Simulation summary

Crystal	Space group	Method	Volume of the unit cell [Å³]	Number of formula units Z	Volume per atom [Å³]
LaZnNS	Cmc21	r2SCAN+rVV10	277.1	4	17.32